monoclinic ordered Hf₀.₅Ti₀.₅I₂.₅Br₀.₅ (No. 8), 1:1 superlattice; LDA (remark: doubtful: it includes the strain energy of another functional's geometry); ΔEf -1.3 eV atom⁻¹
Ag5InGe (P4/mmm); r²SCAN; crystal density 9.148 g/cm^3; mean nearest-neighbour (NN) spacing 2.732 Å; lattice parameter a 4.344 Å; unit-cell parameter c 6.990 Å; mean distance between the Ag site and its first-shell neighbors 2.970 Å
Nb5CN4 (P-6m2); HSE06; N(E) within ~0.2 eV of EF 0.218 states/eV per atom
cubic MnNiPdAl (No. 216); r²SCAN; ⟨q_Bader⟩(Mn) 0.74 e; ⟨q_Bader⟩(Ni) -0.82 e; ⟨q_Bader⟩(Pd) -1.61 e; ⟨q_Bader⟩(Al) 1.69 e
AgCdInSe3 (Cm); r²SCAN+rVV10; 11 component of the elastic stiffness tensor in Voigt notation 80.2 GPa; 12 component of the elastic stiffness tensor in Voigt notation 38.8 GPa; 13 component of the elastic stiffness tensor in Voigt notation 44.3 GPa; 22 component of the elastic stiffness tensor in Voigt notation 74.4 GPa; 23 component of the elastic stiffness tensor in Voigt notation 44.9 GPa; 33 component of the elastic stiffness tensor in Voigt notation 70.6 GPa
orthorhombic CaY₄Sb₅ (No. 71); r²SCAN+rVV10; unscreened Drude plasma frequency ħω_p 2.56 eV; lowest principal unscreened plasma frequency 2.04 eV; lowest plasmon excitation energy 14.71 eV; solar energy absorption of an opaque layer 62 %; luminous transmittance T_lum for a 10 nm thin film 48 %; hyperbolic spectral bandwidth Δ(ħω) 0.00 eV
Ta₂Rh₂In, thin film exposing the (001) face, thickness ≈ 8 Å, indices referred to the ordered cell, Nb substituted for the outermost Ta; LDA; vacuum work function 3.8 eV
hexagonal GdCdSn (No. 189), (10-10) surface; r²SCAN; vacuum work function 3.4 eV
tetragonal Nb₃Be₂ (No. 127); r²SCAN; reflectivity at 450 nm 50 %; reflectivity at 550 nm 52 %; reflectivity at 633 nm 53 %; reflectivity at 650 nm 54 %
Cs3As2 (C2/c); r²SCAN+rVV10; shortest As–As distance 2.38 Å; Cs–As nearest-neighbor distance 3.57 Å
tetragonal TaCu₅Al₄ (No. 123); HSEsol; N(E) within ~0.2 eV of EF 0.185 states/eV per atom
B2 PrHg (100) contact on kesterite-type Cu₂ZnSnS₄ (100); r²SCAN+rVV10 with HSE06 band edges (remark: this method failed a lab check: a barrier's change between two metals on one substrate; 4f levels left out); n-type barrier height 0.23 eV; p-type barrier height 1.10 eV
monoclinic ZnMoO₄ (No. 14); r²SCAN; ν of the strongest IR band 847 cm⁻¹; integrated molar absorption coefficient of the strongest IR band 907 km/mol; combined IR intensity of all vibrational modes 4270 km/mol; highest LO frequency of the IR-active modes 971 cm⁻¹
hexagonal Y₃Pd₂AgIn₃ (No. 189); r²SCAN; L* value 78; CIELAB a* (+ red, − green) -2; b* value 6; CIELAB chroma 6
ScTiRh6 (P4/mmm); r²SCAN; Vzz at the Sc nucleus 0.18 ×10²¹ V/m²; η of the EFG at Sc 0.00; unsigned quadrupole coupling constant (QCC) of Sc 0.949 MHz; highest nuclear quadrupole resonance frequency of scandium 0.203 MHz; Vzz at the Ti nucleus -0.08 ×10²¹ V/m²; η of the EFG at Ti 0.00
KRbZrClI3Br2 (P1); LDA; ΔEf -1.8 eV atom⁻¹
monoclinic K₂TlPuBr₆ (No. 14); r²SCAN+U; Vzz at the K nucleus 0.96 ×10²¹ V/m²; η of the EFG at K 0.77; unsigned quadrupole coupling constant (QCC) of K 1.40 MHz; highest nuclear quadrupole resonance frequency of potassium 0.769 MHz; Vzz at the Tl nucleus -3.61 ×10²¹ V/m²; η of the EFG at Tl 0.36
amorphous Al59Y22Ta19 oxide; r²SCAN (remark: a learned potential made the glass); static dielectric constant 13.138
orthorhombic Y₃Ni₆Zn₅ (No. 71); r²SCAN; ΔEf -0.4 eV atom⁻¹
monoclinic ZrSnO₄ (No. 15), electrons in the conduction band; HSE06 + SOC; Seebeck coefficient (1e+18 cm⁻³ doping, 900 K) -662 μV K⁻¹; Seebeck coefficient (1e+19 cm⁻³ doping, 900 K) -466 μV K⁻¹; Seebeck coefficient (1e+20 cm⁻³ doping, 900 K) -280 μV K⁻¹; Seebeck coefficient (1e+21 cm⁻³ doping, 900 K) -132 μV K⁻¹
monoclinic VNiPt₃ (No. 15); r²SCAN; Vzz at the V nucleus 1.52 ×10²¹ V/m²; η of the EFG at V 0.76; unsigned quadrupole coupling constant (QCC) of V 1.91 MHz; highest nuclear quadrupole resonance frequency of vanadium 0.383 MHz; Vzz at the Ni nucleus -1.18 ×10²¹ V/m²
trigonal Fe₂TeI₃ (No. 156); HSE06; theoretical smallest direct band-gap energy Eg,dir 1.50 eV; crystal density 4.59 g/cm^3; energy above the lowest-energy combination of other phases 129 meV/atom
hexagonal ZrPtGa (No. 190); r²SCAN; elastic shear modulus 82 GPa; modulus of elasticity in tension 211 GPa
orthorhombic Bi₃InS₆ (No. 36), (010) surface, outermost layer 2 S, subsurface S and 3 Bi, from the bulk band edges; HSE06; conduction band minimum below the vacuum level 4.5 eV